DFT results

With DFT-HSE06, we obtain for Sn<sub>4</sub>PbSeTe<sub>4</sub> [I4mm, no. 107] a calculated E<sub>g</sub> of 0.34 eV. Calculations on MgGa2SiN4 [I-42m] with DFT-HSE06 yield a calculated E<sub>g</sub> of 4.18 eV. Calculations on SrTiF5 [C2/c] with DFT-HSE06 yield a calculated E<sub>g</sub> of 3.55 eV. With DFT-HSE06, we obtain for Mg2Cd3TeS4 [I-4m2] a calculated E<sub>g</sub> of 1.77 eV. Calculations on a (001)-oriented surface of MgSe<sub>2</sub> [C2/m, no. 12] (9.7 Å film) with HISS+SOC yield a calculated E<sub>g</sub> of 2.38 eV. With GW (G0W0 from r2SCAN), we obtain for MgAgCl3 [P-31m] a calculated E<sub>g</sub> of 5.42 eV. With PBEsol+DMFT, we obtain for MnPd5 [P-62m] (+6.75% shear strain between [1-100] and [11-20]) (remark: not the ground state) a calculated E<sub>g</sub> of 0.00 eV. Calculations on PbTlI<sub>2</sub>Cl [Cmcm, no. 63] with DFT-HSE06 yield a calculated E<sub>g</sub> of 3.11 eV. Calculations on Mn<sub>2</sub>HfBa<sub>3</sub>O<sub>9</sub> [P-3m1, no. 164] (+4.5% shear strain between [0001] and [11-20]) with DD-r2SCANH yield a calculated E<sub>g</sub> of 2.46 eV. With PBEsol+D3(BJ), we obtain for indium(III) oxide [C2/m, no. 12] (at 15 GPa) a calculated E<sub>g</sub> of 0.97 eV. Experiment gives In2O3 (Ia-3) at ambient pressure a band gap of 2.6 eV (298 K, indirect). With DFT-HSE06, we obtain for CaAg2NpS4 [I-4m2] a calculated E<sub>g</sub> of 0.61 eV. Calculations on RbCdI<sub>3</sub>·H<sub>2</sub>O [Cc, no. 9] with DFT-HSE06 yield a calculated E<sub>g</sub> of 3.63 eV. With DFT-HSE06, we obtain for magnesium zirconate [I4/mcm, no. 140] a calculated E<sub>g</sub> of 3.59 eV. Calculations on PdAl3Bi3 [I4mm] with DFT-HSE06 yield a calculated E<sub>g</sub> of 0.00 eV. With DFT-r2SCAN, we obtain for Al<sub>2</sub>CoCu<sub>3</sub>O<sub>6</sub> [C2/m, no. 12] a calculated E<sub>g</sub> of 1.55 eV. With DFT-HSE06, we obtain for Ga<sub>3</sub>Ca<sub>3</sub>SbSi<sub>2</sub>O<sub>14</sub> [P321, no. 150] a calculated E<sub>g</sub> of 5.51 eV. With DFT-r2SCAN, we obtain for Co2Ni [Pnma] a calculated E<sub>g</sub> of 0.00 eV. With DFT-HSE06, we obtain for cesium 5-azidotetrazolate [P2<sub>1</sub>2<sub>1</sub>2<sub>1</sub>, no. 19] a calculated E<sub>g</sub> of 4.59 eV. Calculations on iridium dioxide [I4<sub>1</sub>/amd, no. 141] with DFT-r2SCAN yield a calculated E<sub>g</sub> of 0.00 eV. Experimentally, IrO2 (rutile, P42/mnm) has a band gap of 0 eV (metallic, no gap). Calculations on PtNb<sub>2</sub>Si<sub>2</sub> [Immm, no. 71] (on the lattice of Nb2NiSi2) with DFT-HSE06 yield a calculated E<sub>g</sub> of 0.00 eV. Calculations on AlMgLi<sub>2</sub>BTe<sub>5</sub> [C222<sub>1</sub>, no. 20] with B3LYP yield a calculated E<sub>g</sub> of 3.24 eV. Calculations on Fe<sub>2</sub>ScGe<sub>2</sub> [Pbcm, no. 57] with DFT-r2SCAN yield a calculated E<sub>g</sub> of 0.12 eV. With DFT-HSE06, we obtain for SnHgCu<sub>2</sub>Se<sub>3</sub>S [Cm, no. 8] a calculated E<sub>g</sub> of 0.43 eV. With DFT-HSE06, we obtain for LiKTeCl<sub>6</sub> [P312, no. 149] a calculated E<sub>g</sub> of 3.80 eV.